[a learned potential, Reuss's bound at 300 K, on a structure that the potential relaxed and DFT didn't] Ti3IrO (Cmcm): Reuss bulk modulus at 300 K by a learned potential = 198.1 GPa